Calculated properties

BaAu3Sn (I4mm)
functional: DFT (r2SCAN)
imaginary part of the interband dielectric function at 3 eV: 6.8
imaginary part of the interband dielectric function at 5 eV: 5.8

Pd9Sr2Y (No. 166)
functional: DFT (r2SCAN)
imaginary part of the interband dielectric function at 3 eV: 12
imaginary part of the interband dielectric function at 5 eV: 5.2

CaGa2IrRu (No. 129)
functional: DFT (r2SCAN)
imaginary part of the interband dielectric function at 0.5 eV: 54
imaginary part of the interband dielectric function at 0.75 eV: 49
imaginary part of the interband dielectric function at 1 eV: 44
imaginary part of the interband dielectric function at 1.25 eV: 39
imaginary part of the interband dielectric function at 1.5 eV: 31
imaginary part of the interband dielectric function at 2 eV: 20

FeGdSi (No. 129)
functional: DFT (r2SCAN)
imaginary part of the interband dielectric function at 0.5 eV: 25
imaginary part of the interband dielectric function at 0.75 eV: 25
imaginary part of the interband dielectric function at 1 eV: 27
imaginary part of the interband dielectric function at 1.25 eV: 24
imaginary part of the interband dielectric function at 1.5 eV: 22
imaginary part of the interband dielectric function at 2 eV: 15

AgAuPd4 (No. 65)
functional: DFT (r2SCAN)
imaginary part of the interband dielectric function at 3 eV: 10
imaginary part of the interband dielectric function at 5 eV: 4.9

GeMn2 (No. 139)
functional: DFT (r2SCAN)
imaginary part of the interband dielectric function at 0.5 eV: 46
imaginary part of the interband dielectric function at 0.75 eV: 45
imaginary part of the interband dielectric function at 1 eV: 39
imaginary part of the interband dielectric function at 1.25 eV: 31
imaginary part of the interband dielectric function at 1.5 eV: 28
imaginary part of the interband dielectric function at 2 eV: 22

Ir2RhSi2 (No. 164)
functional: DFT (r2SCAN)
imaginary part of the interband dielectric function at 3 eV: 12
imaginary part of the interband dielectric function at 5 eV: 9.6

Pd2RhTi (No. 123)
functional: DFT (r2SCAN)
imaginary part of the interband dielectric function at 0.5 eV: 20
imaginary part of the interband dielectric function at 0.75 eV: 25
imaginary part of the interband dielectric function at 1 eV: 28
imaginary part of the interband dielectric function at 1.25 eV: 34
imaginary part of the interband dielectric function at 1.5 eV: 54
imaginary part of the interband dielectric function at 2 eV: 49

Sc2HfZn5 (I4/mmm)
functional: DFT (r2SCAN)
imaginary part of the interband dielectric function at 0.5 eV: 53
imaginary part of the interband dielectric function at 0.75 eV: 50
imaginary part of the interband dielectric function at 1 eV: 37
imaginary part of the interband dielectric function at 1.25 eV: 27
imaginary part of the interband dielectric function at 1.5 eV: 24
imaginary part of the interband dielectric function at 2 eV: 23

Au8CuIn2 (No. 71)
functional: DFT (r2SCAN)
imaginary part of the interband dielectric function at 0.5 eV: 121
imaginary part of the interband dielectric function at 0.75 eV: 42
imaginary part of the interband dielectric function at 1 eV: 20
imaginary part of the interband dielectric function at 1.25 eV: 13
imaginary part of the interband dielectric function at 1.5 eV: 8.0
imaginary part of the interband dielectric function at 2 eV: 7.7

Al8Cu4Y (No. 139)
functional: DFT (r2SCAN)
imaginary part of the interband dielectric function at 3 eV: 22
imaginary part of the interband dielectric function at 5 eV: 6.5

Al4Au3La2Ni (No. 115)
functional: DFT (r2SCAN)
imaginary part of the interband dielectric function at 3 eV: 8.0
imaginary part of the interband dielectric function at 5 eV: 7.6

Cu2MgSc3 (No. 123)
functional: DFT (r2SCAN)
imaginary part of the interband dielectric function at 3 eV: 7.0
imaginary part of the interband dielectric function at 5 eV: 6.6

AuCu6Ge2 (No. 71)
functional: DFT (r2SCAN)
imaginary part of the interband dielectric function at 3 eV: 12
imaginary part of the interband dielectric function at 5 eV: 8.1

Cu6In6Sc (No. 71)
functional: DFT (r2SCAN)
imaginary part of the interband dielectric function at 0.5 eV: 75
imaginary part of the interband dielectric function at 0.75 eV: 52
imaginary part of the interband dielectric function at 1 eV: 39
imaginary part of the interband dielectric function at 1.25 eV: 30
imaginary part of the interband dielectric function at 1.5 eV: 26
imaginary part of the interband dielectric function at 2 eV: 27

Th2Ga2Te (R-3m)
functional: r²SCAN+rVV10
imaginary part of the interband dielectric function at 3 eV: 11
imaginary part of the interband dielectric function at 5 eV: 11

Bi4Ca3Zn2 (No. 12)
functional: r²SCAN+rVV10
imaginary part of the interband dielectric function at 3 eV: 23
imaginary part of the interband dielectric function at 5 eV: 5.9

Au3CaGa (No. 205)
functional: DFT (r2SCAN)
imaginary part of the interband dielectric function at 3 eV: 8.3
imaginary part of the interband dielectric function at 5 eV: 5.3

ordered Mg0.5Zn0.5In (No. 123)
functional: DFT (r2SCAN)
imaginary part of the interband dielectric function at 0.5 eV: 60
imaginary part of the interband dielectric function at 0.75 eV: 51
imaginary part of the interband dielectric function at 1 eV: 43
imaginary part of the interband dielectric function at 1.25 eV: 57
imaginary part of the interband dielectric function at 1.5 eV: 41
imaginary part of the interband dielectric function at 2 eV: 15

YMg2Ni2 (I4/mmm)
functional: DFT (r2SCAN)
imaginary part of the interband dielectric function at 3 eV: 10
imaginary part of the interband dielectric function at 5 eV: 4.2

C2Hf4Zn (No. 63)
functional: DFT (r2SCAN)
imaginary part of the interband dielectric function at 0.5 eV: 33
imaginary part of the interband dielectric function at 0.75 eV: 31
imaginary part of the interband dielectric function at 1 eV: 25
imaginary part of the interband dielectric function at 1.25 eV: 20
imaginary part of the interband dielectric function at 1.5 eV: 18
imaginary part of the interband dielectric function at 2 eV: 12

BCrFe (No. 46)
functional: DFT (r2SCAN)
imaginary part of the interband dielectric function at 0.5 eV: 65
imaginary part of the interband dielectric function at 0.75 eV: 51
imaginary part of the interband dielectric function at 1 eV: 51
imaginary part of the interband dielectric function at 1.25 eV: 38
imaginary part of the interband dielectric function at 1.5 eV: 34
imaginary part of the interband dielectric function at 2 eV: 29

Ba2GePt6Sb (No. 166)
functional: DFT (r2SCAN)
imaginary part of the interband dielectric function at 0.5 eV: 57
imaginary part of the interband dielectric function at 0.75 eV: 36
imaginary part of the interband dielectric function at 1 eV: 20
imaginary part of the interband dielectric function at 1.25 eV: 15
imaginary part of the interband dielectric function at 1.5 eV: 15
imaginary part of the interband dielectric function at 2 eV: 14

Hf2IrTa2 (No. 139)
functional: DFT (r2SCAN)
imaginary part of the interband dielectric function at 3 eV: 16
imaginary part of the interband dielectric function at 5 eV: 12

B2Ru2Sm (No. 70)
functional: DFT (r2SCAN)
imaginary part of the interband dielectric function at 3 eV: 15
imaginary part of the interband dielectric function at 5 eV: 9.7

C2TiW (No. 166)
functional: DFT (r2SCAN)
imaginary part of the interband dielectric function at 3 eV: 12
imaginary part of the interband dielectric function at 5 eV: 11

Ni2SbSnTi2 (No. 160)
functional: DFT (r2SCAN)
imaginary part of the interband dielectric function at 3 eV: 16
imaginary part of the interband dielectric function at 5 eV: 8.7

Hf6NO (No. 148)
functional: DFT (r2SCAN)
imaginary part of the interband dielectric function at 0.5 eV: 21
imaginary part of the interband dielectric function at 0.75 eV: 24
imaginary part of the interband dielectric function at 1 eV: 30
imaginary part of the interband dielectric function at 1.25 eV: 25
imaginary part of the interband dielectric function at 1.5 eV: 25
imaginary part of the interband dielectric function at 2 eV: 18

SnGeSe3 (P-31m)
functional: r²SCAN+rVV10
imaginary part of the interband dielectric function at 0.5 eV: 11
imaginary part of the interband dielectric function at 0.75 eV: 2.0
imaginary part of the interband dielectric function at 1 eV: 0.10
imaginary part of the interband dielectric function at 1.25 eV: 1.1
imaginary part of the interband dielectric function at 1.5 eV: 2.9
imaginary part of the interband dielectric function at 2 eV: 7.0

C2OS3Sc6 (No. 12)
functional: DFT (r2SCAN)
imaginary part of the interband dielectric function at 0.5 eV: 3.9
imaginary part of the interband dielectric function at 0.75 eV: 1.2
imaginary part of the interband dielectric function at 1 eV: 1.7
imaginary part of the interband dielectric function at 1.25 eV: 1.7
imaginary part of the interband dielectric function at 1.5 eV: 2.7
imaginary part of the interband dielectric function at 2 eV: 1.8

Ba3Au4In4 (Immm)
functional: DFT (r2SCAN)
imaginary part of the interband dielectric function at 3 eV: 5.9
imaginary part of the interband dielectric function at 5 eV: 5.7

B4RuSc (No. 65)
functional: DFT (r2SCAN)
imaginary part of the interband dielectric function at 3 eV: 17
imaginary part of the interband dielectric function at 5 eV: 9.6